DFT results

Compound  Space group  System  Functional  Result
In3AlNP3  Cm  [001]–[010] shear strain: +1.8%  PBEsol  lowest optical phonon at the zone centre (negative if imaginary) 53.30 cm⁻¹
Cs2ZrBr4Cl2  C2/m  -  r2SCAN+rVV10  field gradient Vzz (Cl) 5.40 ×10²¹ V/m²; field gradient's asymmetry (Cl) 0.26; quadrupole coupling size (Cl) 10.7 MHz; highest NQR line (Cl) 5.40 MHz